* strontium niobium oxide (SrNb2O4) (space group Pbcm): r2SCAN magnetic moment per formula unit 0.00 μB